Task: estimate the r2SCAN-L result for Li1 N1 Se1 Sr2 (space group P4/mmm).
Answer: electron effective mass 0.24 m_e

Q: What does r2SCAN+rVV10 give for O1 P2 Sr4 (space group P2<sub>1</sub>/m)?
A: The electron effective mass is 0.27 m_e.

Q: What does r2SCAN+U+rVV10 give for Cl4 Cs1 Mn1 (space group C2/m)?
A: The electron effective mass is 13.00 m_e.

Q: What does r2SCAN give for K2SeS2O6 (space group P21/c)?
A: The electron effective mass is 12.00 m_e.

Task: estimate the LMBJ result for MgCdZnTe3 (space group R3m).
Answer: electron effective mass 0.19 m_e

Task: estimate the HSE06 result for Cd5 Hg1 S2 Te4 (space group P3m1).
Answer: electron effective mass 0.11 m_e

Task: estimate the r2SCAN result for AlPO4-31 (space group R-3).
Answer: electron effective mass 0.62 m_e

Q: What does r2SCAN+U+rVV10 give for NiGa2Cl8 (space group C2/c)?
A: The electron effective mass is 32.00 m_e.

Task: estimate the r2SCAN+rVV10 result for cubic Rb<sub>3</sub>Bi (space group Fm-3m).
Answer: electron effective mass 0.12 m_e

Task: estimate the r2SCAN result for Cu1 O5 Se1 (space group P2<sub>1</sub>2<sub>1</sub>2<sub>1</sub>).
Answer: electron effective mass 7.50 m_e

Q: What does HSE06 give for Na2Li2MgZnTe4 (space group Cm) (+3.6% uniaxial strain along [010])?
A: The electron effective mass is 0.19 m_e.

Task: estimate the r2SCAN+rVV10 result for CsSrBr2Cl (space group P4/mmm).
Answer: electron effective mass 0.39 m_e